Within DFT (PBE), AlAg3 in #221 is found to have a unit cell volume of 68.55 Å³ and a number of formula units Z of 1. Within DFT (PBEsol), SrGaSiH in #156 is found to have a unit cell volume of 72.18 Å³, a number of atoms in the cell of 4 and a volume per atom of 18.05 Å³. Within hybrid DFT (HSE06), Li3TaS4 in P2/c is found to have a unit cell volume of 272.0 Å³, a number of atoms in the cell of 16 and a volume per atom of 17.00 Å³. Within DFT (r2SCAN), TaNb3Cr8 in #115 is found to have a unit cell volume (12 atoms) of 164.9 Å³. alpha-V2O5 in #59 was studied in PET-OMat-S (machine-learned potential) (remark: doubtful: it relaxed to a cell whose proportions differ from the given one's by over 8%), where its unit cell volume equals 198.6 Å³ and its number of atoms in the cell equals 14. Cu4NiAl5 in #123 was studied in PET-OMat-S (machine-learned potential), where its unit cell volume (10 atoms) equals 129.5 Å³. LiCu4Sn in #216 was studied in DFT (r2SCAN), where its unit cell volume (24 atoms) equals 331.4 Å³. B1 LiCl was studied in DFT (PBE), where its unit cell volume (Z = 4) equals 136.5 Å³. Within DFT (PBEsol), rock-salt CdS in Fm-3m is found to have a unit cell volume (Z = 4) of 156.7 Å³ and a volume per atom of 19.58 Å³. Nb4VSe8 in #194 was studied in DFT (r2SCAN), where its unit cell volume (Z = 2) equals 540.0 Å³. Within PET-OMat-S (machine-learned potential), LaCuO3 in Pm-3m is found to have a unit cell volume of 57.91 Å³ and a number of formula units Z of 1. Within DFT (r2SCAN), TaW3Cu2 in #65 is found to have a unit cell volume (Z = 2) of 179.1 Å³.